Calculations on BAl₃Sb₄ (space group P4̄m2) with PET-MAD-S 1.6 (machine-learned potential) yield a cell volume of 211.5 Å³ and a number of atoms in the cell of 8.